hybrid DFT (HSE06) run on triclinic C₁₁H₂₁O₂P (P1̄) finished: calculated minimum direct energy gap = 5.34 eV, calculated energy gap including spin-orbit interaction = 5.32 eV